{"compound": "La-Rh-Au compound LaRhAu₂", "space_group": "C2/c, No. 15", "method": "DFT (r2SCAN)", "unit cell volume [Å³]": 338.2, "number of formula units Z": 4}
{"compound": "Ca9La6Mg4Ag20Au6Te15", "space_group": "P4/mmm", "method": "DFT (PBEsol)", "unit cell volume [Å³]": 1462, "number of atoms in the cell": 60, "volume per atom [Å³]": 24.36}
{"compound": "LiY₃GeS₇", "space_group": "P6₃, No. 173", "method": "DFT (r2SCAN)", "unit-cell volume (Z = 2) [Å³]": 489.4}
{"compound": "Sn₃Ge₂S₁₀", "space_group": "P3̄m1, No. 164", "method": "rev-vdW-DF2", "unit-cell volume [Å³]": 327.4, "number of formula units Z": 1}
{"compound": "rubidium tetrachloroferrate(III)", "space_group": "P4/mmm, No. 123", "method": "DFT (PBEsol)", "conventional cell volume (6 atoms) [Å³]": 170.4, "volume per atom [Å³]": 28.40}
{"compound": "LaYPd4", "space_group": "Cmcm", "method": "DFT (r2SCAN)", "volume of the unit cell [Å³]": 487.2, "number of formula units Z": 4, "volume per atom [Å³]": 20.30}
{"compound": "Sc-Al compound Sc₅Al₃", "space_group": "C2/m, No. 12", "method": "DFT (r2SCAN)", "unit cell volume (Z = 4) [Å³]": 699.5, "volume per atom [Å³]": 21.86}
{"compound": "Rb₂AlB₃O₇", "space_group": "P2₁/c, No. 14", "method": "DFT (r2SCAN)", "unit-cell volume [Å³]": 703.0, "number of formula units Z": 4, "volume per atom [Å³]": 13.52}
{"compound": "Ni-Pd-Pt compound NiPd₆Pt", "space_group": "P4/mmm, No. 123", "method": "DFT (r2SCAN)", "cell volume [Å³]": 116.2, "number of formula units Z": 1, "volume per atom [Å³]": 14.53}
{"compound": "Si₃C₂Ge", "space_group": "P3m1, No. 156", "method": "PBE+D3(BJ)", "unit-cell volume [Å³]": 76.64, "number of formula units Z": 1}
{"compound": "RbInS2", "space_group": "R-3m", "method": "DFT (PBEsol)", "unit-cell volume (hexagonal axes) [Å³]": 297.7, "number of atoms in the cell": 12}
{"compound": "Sc6AlGaN2", "space_group": "Fm-3m", "method": "DFT (PBEsol)", "unit cell volume (40 atoms) [Å³]": 660.1}